DFT results

- Eu2I2Se in R-3m: r2SCAN+rVV10 formation energy -2.0 eV per atom
- Au3Cu intermetallic in Pm-3m, biaxially strained by +2% in the (110) plane: EAM (force field) lowest optical phonon at the zone centre (negative if imaginary) 71.60 cm⁻¹
- CaO6TeTi in P312, electron transport: HSE06 + spin-orbit coupling highest power factor over relaxation time (300 K) 4.4 ×10¹⁰ W/(m K² s), highest power factor over relaxation time (600 K) 12 ×10¹⁰ W/(m K² s), highest power factor over relaxation time (900 K) 18 ×10¹⁰ W/(m K² s)
- C13H14OS in P-1: DFT-HSE06 calculated least direct gap 2.97 eV, calculated band gap with spin-orbit coupling 2.88 eV